With r2SCAN+rVV10, we obtain for Hg2SnS (P21/m) an electronic density of states N(EF) with SO coupling of 0.13 per eV per atom. With DFT-r2SCAN, we obtain for Ba4Bi3O10 (I4/mmm) an electronic density of states N(EF) with SO coupling of 0.15 per eV per atom. With DFT-r2SCAN, we obtain for NaGdHgPb (F-43m) an electronic density of states N(EF) with SO coupling of 0.12 per eV per atom. With DFT-r2SCAN, we obtain for SrPt2SnSi (P4/nmm) an electronic density of states N(EF) with SO coupling of 0.42 per eV per atom. With r2SCAN+rVV10, we obtain for Y2PIBr (P3m1) an electronic density of states N(EF) with SO coupling of 0.27 per eV per atom. With DFT-r2SCAN, we obtain for SrCuSn (Imm2) an electronic density of states N(EF) with SO coupling of 0.39 per eV per atom. With DFT-r2SCAN, we obtain for U3Ni3Sn4 (I-43d) an electronic density of states N(EF) with SO coupling of 1.05 per eV per atom. Calculations on Pt2InBi2 (P21/m) with DFT-r2SCAN yield an electronic density of states N(EF) with SO coupling of 0.38 per eV per atom.